Calculated properties

- B31 rhodium silicide: r2SCAN pressure coefficient dν/dP of the highest optical mode at Γ 3.64 cm⁻¹ per GPa, −∂ln ω/∂ln V of the highest-frequency phonon at Γ 1.68, pressure coefficient of the highest-frequency Raman mode 3.64 cm⁻¹ per GPa, smallest zone-centre mode Grüneisen parameter γ_i (ω > 50 cm⁻¹) 0.28, B (hydrostatic compression) 202 GPa, highest Γ-point phonon frequency without LO–TO splitting 440 1/cm
- DyCo2Ge2 [I4/mmm]: PBEsol pressure coefficient dν/dP of the highest optical mode at Γ 3.48 cm⁻¹ per GPa, −∂ln ω/∂ln V of the highest-frequency phonon at Γ 1.62, pressure coefficient of the highest-frequency Raman mode 3.48 cm⁻¹ per GPa, smallest zone-centre mode Grüneisen parameter γ_i (ω > 50 cm⁻¹) 1.18, B (hydrostatic compression) 145 GPa, highest Γ-point phonon frequency without LO–TO splitting 312 1/cm